[r2SCAN+U] CaMn3(CO3)4 (R32): in-plane (ab) hole effective mass = 10 mₑ, hole effective mass along the c axis = 5.6 mₑ
[HSE] MnSe₃O₉ (Cc, no. 9): computed E_g^dir = 3.24 eV
[r2SCAN with HSE06 band edges] LuTaO₄ (lutetium orthotantalate) (I4₁/a, no. 88), W dopant on a Ta site (W_{Ta}): no. of unpaired e⁻ (charge +1) = 0.00, no. of unpaired e⁻ (charge 0) = 1, no. of unpaired e⁻ (charge -1) = 2
[r²SCAN] Ti₆C₂ON₃ (C2/m, no. 12): bulk resistivity times mean free path along the axis where the product is largest = 27.6 ×10⁻¹⁶ Ω m²
[r²SCAN] Y₄CAsSe₂ (P2/m, no. 10): average volume per atom = 22.4 Å^3/atom
[r2SCAN+rVV10] C₁₀H₂₂I₂N₁₀NiS₂ (P1̄, no. 2): magnetic moment at the Ni site = 1.62 μ_B
[r2SCAN+rVV10] CaHfBi₂ (R3m, no. 160): average interband contribution to Im(ε) in the 800–2500 nm range = 17
[r²SCAN] Ru₂Sb₃P (Pm, no. 6), at 600 K: cubic-to-harmonic force ratio in percent at classical thermal displacements = 19, four-phonon share of heat-carrying phonon scattering in per cent = 7, percent of lattice heat conduction due to interband phonon tunneling = 2
[HSE] GaTa4Te6Se2 (Imm2): magnitude of the largest Ta magnetic moment within atomic spheres = 0.18 μ_B
[r2SCAN+U] MgFe(CO₃)₂ (R3̄, no. 148): bulk modulus B_0 = 121 GPa
[r2SCAN+rVV10] Cs₂TcICl₅ (I4mm, no. 107): magnitude of the Tc quadrupole coupling constant = 3.12 MHz, highest Tc NQR frequency = 0.520 MHz, principal component of the electric field gradient at the iodine site = 50.9 ×10²¹ V/m², asymmetry parameter η of the I EFG tensor = 0.00, magnitude of the I quadrupole coupling constant = 847 MHz, highest I NQR frequency = 254 MHz
[r²SCAN] La₄ZnGaN (Cmcm, no. 63): Ga 4s electron count per atom (filled states) = 1.2, occupied Ga 4s band centre relative to E_F = -5.72 eV, Ga 4p electron count per atom (filled states) = 2.3, occupied Ga 4p band centre relative to E_F = -1.09 eV, N 2p electron count per atom (filled states) = 3.9, occupied N 2p band centre relative to E_F = -3.00 eV
[r²SCAN] L12 Pt3Ag (Pm-3m), (311) surface, 7.1 Å film: surface energy = 1.81 J/m2
[HSE06 + spin-orbit coupling] Ba₃LaScS₆ (R3̄c, no. 167), holes: maximum power factor divided by relaxation time at 300 K = 9.9 ×10¹⁰ W/(m K² s), maximum power factor divided by relaxation time at 600 K = 18 ×10¹⁰ W/(m K² s), maximum power factor divided by relaxation time at 900 K = 23 ×10¹⁰ W/(m K² s)
[r²SCAN] Fr2CdSe2 (Ibam), Al substituting for Cd, 1 in 6: substitution energy = 0.50 eV
[r2SCAN with HSE06 band edges] Mg₃ZnO₄ (Pmmm, no. 47), Li dopant on a Zn site (Li_{Zn}) (remark: further charges may be stable): acceptor ionization energy (0/-1) = 0.79 eV, transition level ε(0/-1) measured down from the CBM = 4.09 eV
[r²SCAN] zinc-blende ZnSe, vacancy-vacancy pair (v_{Zn}–v_{Zn}) (remark: v_Zn–v_Zn can rearrange into a lower defect): ΔE relative to the closest pair (lowest found, q = -4, d = 5.67 Å) = -0.60 eV
[r2SCAN+rVV10 with HSE06 band edges] NaCl-type calcium monoselenide, As dopant on a Se site (As_{Se}): transition level ε(+1/0) measured from the VBM = 0.33 eV, donor ionization energy (+1/0) = 2.64 eV, acceptor ionization energy (0/-1) = 1.03 eV, transition level ε(0/-1) measured down from the CBM = 1.93 eV
[GGA-PBEsol] Na3LiS4 (Amm2): ΔE_f = -0.78 eV/atom
[r²SCAN] PtCo3 (Imm2): average volume per atom = 12.1 Å^3/atom
[r²SCAN] CaYGa2 (P4/mmm): bulk resistivity times mean free path along the axis where the product is largest = 16.7 ×10⁻¹⁶ Ω m²
[HSE] Ca3PdBi3 (C2/m): computed band gap = 0.00 eV
[r²SCAN] Ca₂RhGe₂ (P4/mbm, no. 127): average Bader charge of Ca = 1.33 e, average Bader charge of Rh = -0.89 e, average Bader charge of Ge = -0.89 e
[r²SCAN] Mg₃Au₂Ga₂ (Cmmm, no. 65): PDOS(E_F) of gold 5d orbitals per eV per atom of Au = 0.068, PDOS(E_F) of gallium 4s orbitals per eV per atom of Ga = 0.082, PDOS(E_F) of gallium 4p orbitals per eV per atom of Ga = 0.36
[GGA-PBEsol] CdGa₂O₄ (cadmium gallium oxide) (P4̄2m, no. 111), +2.4% biaxial strain in the (001) plane (remark: without LO-TO splitting): maximum zone-center phonon frequency (no LO-TO splitting) = 651 cm-1
[r²SCAN] VAs₂ (vanadium diarsenide) (C2/m, no. 12): average Bader charge of V = 1.13 e, average Bader charge of As = -0.57 e
[r2SCAN+rVV10] copper(111) [Fm3̄m] on top of Ba₃P₂O₈(0001) [R3̄m] (remark: this method failed a lab check: work of separation): interface separation energy = 0.390 J/m2
[r2SCAN with HSE06 band edges] rhombohedral BiAlO3 (R3c), Pb on Bi's site (remark: further charges may be stable): transition level ε(+1/-1) measured from the VBM = 1.22 eV, transition level ε(+1/-1) measured down from the CBM = 2.92 eV
[r2SCAN with HSE06 band edges] IrSn on an aluminum nitride (0001) substrate (remark: this method failed its lab check): n-type barrier height = 2.82 eV, p-type barrier height = 2.79 eV
[HISS] Ta6ZnGa2Al3 (C2): average volume per atom = 16.2 Å^3/atom
[r²SCAN] Ti₃Ta₂C₄ (C2/m, no. 12): modulus of rigidity (G) = 155 GPa, tensile modulus = 381 GPa
[PBEsol+D3(BJ)] In₂Sn₇ (P3̄1m, no. 162) (remark: doubtful: it includes the strain energy of another functional's geometry): ΔE_f = -0.04 eV/atom